Computed values

Rb3Al2GaBi3H3 (R3), +2% uniaxial strain along [1-100]
functional: r²SCAN
lowest optical phonon at the zone centre (negative if imaginary): 47.07 cm⁻¹